Computed values

| crystal | space group | method | result |
|---|---|---|---|
| monoclinic La4AsTeSe2 | P2/m | r²SCAN+rVV10 | elastic constant (C46) 26.1 GPa |
| Ni4RhAl5 | P4/mmm | r2SCAN | elastic constant (C11) 260 GPa; elastic constant (C12) 139 GPa; elastic constant (C13) 156 GPa; elastic constant (C33) 238 GPa; elastic constant (C44) 132 GPa; elastic constant (C66) 130 GPa |
| RbAu | Pm-3m | r2SCAN | elastic constant (C11) 25.5 GPa; elastic constant (C12) 11.3 GPa; elastic constant (C44) 10.8 GPa |
| monoclinic MoV2Ti2 | C2/m | r2SCAN | elastic constant (C11) 210 GPa; elastic constant (C12) 67.2 GPa; elastic constant (C13) 97.0 GPa; elastic constant (C22) 221 GPa; elastic constant (C23) 94.9 GPa; elastic constant (C33) 208 GPa |
| monoclinic Zn3Co2Y2 | C2/m | r2SCAN | elastic constant (C44) 52.4 GPa; elastic constant (C55) 44.1 GPa; elastic constant (C66) 31.4 GPa; elastic constant (C15) -7.7 GPa; elastic constant (C25) 13.7 GPa; elastic constant (C35) -7.1 GPa |
| monoclinic SnGeF6 | C2/c | r2SCAN | elastic constant (C46) 11.5 GPa |
| orthorhombic Pt2Pd3Fe3 | Cmmm | r2SCAN | elastic constant (C11) 279 GPa; elastic constant (C12) 150 GPa; elastic constant (C13) 172 GPa; elastic constant (C22) 271 GPa; elastic constant (C23) 169 GPa; elastic constant (C33) 259 GPa |
| monoclinic Ga2NiS4 | C2 | r2SCAN | elastic constant (C44) 42.7 GPa; elastic constant (C55) 29.6 GPa; elastic constant (C66) 35.5 GPa; elastic constant (C15) -10.0 GPa; elastic constant (C25) -3.0 GPa; elastic constant (C35) 7.5 GPa |
| monoclinic BiZnAu2 | P2_1/m | r2SCAN | elastic constant (C11) 128 GPa; elastic constant (C12) 90.9 GPa; elastic constant (C13) 72.4 GPa; elastic constant (C22) 132 GPa; elastic constant (C23) 70.4 GPa; elastic constant (C33) 103 GPa |
| triclinic TaBiO4 | - | r2SCAN | elastic constant (C24) -3.0 GPa; elastic constant (C25) -3.8 GPa; elastic constant (C26) 4.9 GPa; elastic constant (C34) -12.6 GPa; elastic constant (C35) 9.3 GPa; elastic constant (C36) -8.4 GPa |
| triclinic C12H12CuN10O6 | P-1 | r²SCAN+rVV10 | elastic constant (C11) 20.1 GPa; elastic constant (C12) 13.2 GPa; elastic constant (C13) 14.2 GPa; elastic constant (C22) 29.3 GPa; elastic constant (C23) 9.3 GPa; elastic constant (C33) 27.8 GPa |
| triclinic Al3Ca8 | P-1 | r2SCAN | elastic constant (C45) 0.0 GPa; elastic constant (C46) 5.0 GPa; elastic constant (C56) 1.0 GPa |
| triclinic Al2Ga5Zn2 | P-1 | r2SCAN | elastic constant (C44) 10.1 GPa; elastic constant (C55) 14.3 GPa; elastic constant (C66) 21.4 GPa; elastic constant (C14) -2.7 GPa; elastic constant (C15) 3.3 GPa; elastic constant (C16) -0.7 GPa |
| tetragonal Nb4TaSb4 | I4/m | r2SCAN | elastic constant (C16) 7.5 GPa |
| monoclinic PbGeS3 | P2_1/c | r²SCAN+rVV10 | elastic constant (C11) 37.6 GPa; elastic constant (C12) 15.4 GPa; elastic constant (C13) 15.5 GPa; elastic constant (C22) 38.9 GPa; elastic constant (C23) 23.7 GPa; elastic constant (C33) 71.8 GPa |
| Ag6TeO6 | R-3 | r2SCAN | elastic constant (C11) 106 GPa; elastic constant (C12) 53.0 GPa; elastic constant (C13) 63.9 GPa; elastic constant (C33) 68.0 GPa; elastic constant (C44) 24.0 GPa; elastic constant (C14) 17.2 GPa |